According to r2SCAN, ErFe2Co3 in P6/mmm (remark: 4f moments left out) has a lead of parallel spins with both orders on one structure of 163.0 meV per magnetic atom, a change of the lead of parallel spins for each 1% more volume of -0.63 meV per magnetic atom and a size of the moments with parallel spins over that in the opposed order of 1.06.